| compound | space group | system | method | calculated electronic band gap [eV] | experiment |
|---|---|---|---|---|---|
| Al3 As1 Sb2 | No. 156 | +1.5% axial strain in the [0001] direction | HSE06@PBE | 1.02 | - |
| cubic AlP | - | at 6 gigapascals | DFT-PBEsol | 1.33 | AlP (F-43m) at ambient pressure: band gap 2.43 eV |